Computed values

| Compound | Space group | Case | Functional | Result |
|---|---|---|---|---|
| φ-AgIn2 | - | (100) surface plane, terminated by In over Ag | r2SCAN | Δz of surface In (positive away from the slab center) -0.09 Å |
| tetragonal Ta3B2 | No. 127 | (100) surface plane, terminated by Ta over B | r2SCAN | Δz of surface Ta (positive away from the slab center) -0.17 Å |
| YScCu | Pnma | (001) surface, ending in Y over Cu | r2SCAN | Δz of surface Y (positive away from the slab center) -0.04 Å |
| Ba2MgMoO6 | Fm-3m | (111) surface, ending in half a plane of Mg over BaO3 | r2SCAN | Δz of surface Mg (positive away from the slab center) -0.50 Å |
| rhombohedral monostrontium ruthenate (SrRuO3) | No. 167 | (10-11) surface plane, terminated by half a layer of Ru over O | r2SCAN | Δz of surface Ru (positive away from the slab center) -0.68 Å |
| cinnabar-type mercuric selenide | No. 154 | (10-10) surface plane, terminated by Se over Hg | r2SCAN+rVV10 | Δz of surface Se (positive away from the slab center) 0.10 Å |
| orthorhombic indium(II) selenide (InSe) | No. 58 | (100) surface plane, terminated by Se over In and Se | r2SCAN+rVV10 | Δz of surface Se (positive away from the slab center) 0.35 Å |
| orthorhombic HfMnSi | No. 62 | (101) surface plane, terminated by HfSi over Hf | r2SCAN | Δz of surface Si (positive away from the slab center) 0.03 Å; Δz of surface Hf (positive away from the slab center) -0.14 Å |
| hexagonal Ba4Ta2O9 | No. 176 | (0001) surface plane, terminated by half a layer of Ba over 3 O | r2SCAN | Δz of surface Ba (positive away from the slab center) -0.31 Å |
| cubic MnPt7 | No. 225 | (110) surface plane, terminated by half a layer of Pt over MnPt3 | r2SCAN | Δz of surface Pt (positive away from the slab center) -0.23 Å |
| orthorhombic Mg2Cu | No. 70 | (010) surface plane, terminated by half a layer of Mg2Cu2 over Mg | r2SCAN | Δz of surface Mg (positive away from the slab center) -0.12 Å; Δz of surface Cu (positive away from the slab center) -0.30 Å |
| GeSi15 | P-1 | (113) surface, ending in GeSi15 over GeSi15 | r2SCAN | Δz of surface Ge (positive away from the slab center) 0.63 Å |
| monoclinic magnesium metaphosphate (MgP2O6) | No. 15 | (010) surface plane, terminated by 2 O over Mg | r2SCAN | Δz of surface O (positive away from the slab center) 0.12 Å |
| hexagonal tripotassium phosphide (K3P) | No. 194 | (0001) surface plane, terminated by K over KP | r2SCAN+rVV10 | Δz of surface K (positive away from the slab center) 0.03 Å |
| tetragonal dimolybdenum nitride | - | (101) surface plane, terminated by MoN over Mo | r2SCAN | Δz of surface Mo (positive away from the slab center) -0.15 Å; Δz of surface N (positive away from the slab center) -0.02 Å |
| orthorhombic Y3Cu4Ge4 | No. 71 | (121) surface plane, terminated by Cu over Ge | r2SCAN | Δz of surface Cu (positive away from the slab center) -0.30 Å |